First-principles data

amorphous La62Al38 oxynitride with 14% N
functional: r²SCAN with HSE06's shift
remark: a learned potential made the glass
calculated E_Tauc: 3.814 eV
n at 633 nm: 2.050